crystal  space group  system  theory  remark  result  measured
h-boron nitride  P63/mmc, #194  N–vacancy defect pair (N(B)–V(B))  r2SCAN  v_B can rearrange into a lower defect  E_bind (positive means attraction) for (N(B)-V(B))^• from N(B)^• + V(B)^× 2.65 eV; E_bind (positive means attraction) for (N(B)-V(B))^× from N(B)^• + V(B)′ 2.64 eV; E_bind (positive means attraction) for (N(B)-V(B))′ from N(B)^× + V(B)′ 1.22 eV; E_bind (positive means attraction) for (N(B)-V(B))′′ from N(B)^× + V(B)′′ 1.08 eV  -
NaZnPO4 (sodium zinc orthophosphate)  P21/c, #14  Mn-for-Zn substitution (Mn(Zn))  HSE06  -  (+/0) CTL above the VBM 1.27 eV; (+/0) CTL below the CBM 4.60 eV  -
Ni2Pd3Au  Cmmm, #65  -  PBEsol+DMFT  -  max. long-lived d moment (PM state) 0.704 Bohr magnetons; largest equal-time local magnetic moment of any d shell 1.051 Bohr magnetons  -
Magnéli phase V5O9  P-1, #2  -  r2SCAN+U  -  calculated bandgap energy 0.0 eV  band gap 0.2 eV
Sc6PdAs2S3  C2/m, #12  -  r2SCAN  -  3d-projected electron count per Sc site in the occupied bands 1.9; barycentre of the filled part of the Sc 3d band referenced to the Fermi energy -3.05 eV; 4d-projected electron count per Pd site in the occupied bands 9.3; barycentre of the filled part of the Pd 4d band referenced to the Fermi energy -3.56 eV; 4s-projected electron count per As site in the occupied bands 1.6; barycentre of the filled part of the As 4s band referenced to the Fermi energy -11.50 eV  -
Na2Sn(PO4)2  P-3, #147  -  r2SCAN  -  electric field gradient (EFG) V_zz at phosphorus nuclei -3.15 ×10²¹ V/m²; P quadrupolar asymmetry parameter η_Q 0.00  -
CuSb3(PO4)6  R3, #146  -  r2SCAN  -  m_e* along c 42 m0  -
FePdPt6  P4/mmm, #123  -  r2SCAN  -  magnetization M 0.7 μB per atom  -
Ba2Pr2Co4O11  P2/m, #10  -  r2SCAN+U  -  elastic modulus c44 93.0 GPa; elastic modulus c55 68.8 GPa; elastic modulus c66 76.1 GPa; elastic modulus c15 -1.3 GPa; elastic modulus c25 -0.5 GPa; elastic modulus c35 0.1 GPa  -
TaNb2Mn9  R-3m, #166  -  r2SCAN  -  logarithmic volume derivative of the magnetic moment 2.06; incompressibility K 82.5 GPa  -
BaVRuO6  P312, #149  -  PBEsol  not the ground state; without LO-TO splitting  maximum zone-center phonon frequency (no LO-TO splitting) 670 cm⁻¹  -
Ca2PtAuN  P4/mmm  -  r2SCAN  -  rigidity modulus 41.7 GPa; Young's modulus 108 GPa; Poisson's ratio 0.29; ρ 8.40 g/cm³; incompressibility K 77.2 GPa; universal anisotropy index A^U 1.1  -
Sr16FeSc7W8O48  P-1, #2  -  r2SCAN+U  the magnetic order is undecided  maximum local moment m_max 3.42 Bohr magnetons; spontaneous magnetization 0.01 T; absolute value of the spin polarization at E_F 100 %; E(lowest non-FM order) − E(FM) -3 meV per magnetic atom  -
MgHg3SeTe3  R3m, #160  -0.8% isotropic strain within the (0001) plane  r2SCAN+D3(BJ)-ATM  -  calculated bandgap energy 0.0 eV  -
NpS (neptunium monosulfide)  Pm-3m, #221  -  MACE-MPA-0 (machine-learned potential)  -  longitudinal wave velocity of the polycrystalline aggregate 3.556 km/s; polycrystalline shear wave velocity 1.688 km/s; elastic Debye temperature θ_D 209.9 K  -
MoCu3  Pmmn  -  BEEF-vdW  -  density of electronic states g(E) within roughly 0.4 eV on either side of the Fermi level 0.921 states/eV per atom  -
SeO2 (selenious anhydride)  P42/mbc, #135  -  r2SCAN+rVV10  -  per cent change in a-axis length for a unit-cell volume change of 1 per cent 0.43; Δc/c (%) per 1% ΔV/V 0.15  -
Ca3LaSi8  P-4m2, #115  -  r2SCAN  -  volume-normalised absorption cross-section of a small spherical particle in water over 400–700 nm 19 μm²/μm³; volume-normalised absorption cross-section of a small spherical particle in water over 700–1350 nm 5.7 μm²/μm³  -
CsDyMnCl6  P312, #149  -  r2SCAN+U+rVV10  -  conduction-band effective mass parallel to the ab plane 4.3 m0; m_e* along c 22 m0  -
CsPbCoCl5  C2/c  -  r2SCAN+U+rVV10  -  energy above the convex hull 84 meV/atom; ρ 3.66 g/cm³; formation energy with SOC -1.408 eV per atom  -
α-Co(dca)2(1 1 0)  -  N termination above 2 C, from the bulk band edges  r2SCAN  -  surface electron affinity (EA) 5.2 eV  -
Zr2Co6B  Fm-3m, #225  -  r2SCAN  -  maximum local moment m_max 0.71 Bohr magnetons; spontaneous magnetization 0.31 T; absolute value of the spin polarization at E_F 85 %; E(lowest non-FM order) − E(FM) 17 meV per magnetic atom  -
Rb2MgIBr3  Immm, #71  -  r2SCAN+rVV10  -  calculated minimum vertical band gap in the presence of SOC 4.20 eV  -
KMo3Se3  P63/m  holes  HSE06 with spin–orbit coupling  -  maximum PF/τ at 600 K 1.2 ×10¹⁰ W/(m K² s); maximum PF/τ at 900 K 0.21 ×10¹⁰ W/(m K² s)  -